Calculated properties

Q: What does r²SCAN give for CsCl-type LaHg (Pm-3m)?
A: The La phonon band center is 77 cm⁻¹ and the Hg phonon band center is 49 cm⁻¹.

Q: What does HSE06 give for BiGa2Te4 (I4/m)?
A: The largest unsigned sphere-projected magnetic moment among bismuth sites is 0.43 Bohr magnetons.

Task: estimate the r²SCAN+rVV10 result for C20H12Ag2O4 (C2/c).
Answer: energy above the convex hull 230 meV/atom, cohesive energy (E_coh) 5.40 eV/atom and mass density 2.27 g cm⁻³

Q: What does r²SCAN+U give for CrHPO3·2H2O (P2_12_12_1)?
A: The effective mass of electrons is 7.30 mₑ.

Task: estimate the r²SCAN result for ScAlWO6 (P-31c).
Answer: heat of formation -3.00 eV/atom

Task: estimate the HSE06 result for Sr3(BO3)P (P6_3/mmc).
Answer: computed smallest direct band-gap energy E_g,dir 3.16 eV and computed fundamental gap including spin–orbit effects 2.91 eV

Task: estimate the r²SCAN result for Sc4Al3Si (Pmm2).
Answer: reflectivity for light of wavelength 450 nm 44 %, reflectivity for light of wavelength 550 nm 44 %, reflectivity for light of wavelength 633 nm 48 % and reflectivity for light of wavelength 650 nm 48 %

Q: What does r²SCAN give for Hf4CuC2S (P-6m2)?
A: The magnetic moment is 0.08 μ_B/atom.

Q: What does r²SCAN give for ABW-type RbAlSiO4 (at 300 K)?
A: The single-grain lattice thermal conductivity κ_l (b axis, 100 nm grain) is 1.8 W m-1 K-1.

Task: estimate the r²SCAN result for La2PdGa12 (P4/nbm).
Answer: nearest-neighbour spacing d(Ga–Ga) 2.46 Å, NN Pd–Ga separation 2.56 Å and NN La–Ga separation 3.23 Å

Task: estimate the HSE06 result for Ag2CaPbBr6 (R3) (on the lattice of Na2CaPbBr6).
Answer: computed minimum direct band gap 3.971 eV

Q: What does LAK give for Ga4B2As3Sb3 (P3m1) (remark: doubtful: it includes the strain energy of another functional's geometry)?
A: The heat of formation is 0.11 eV/atom.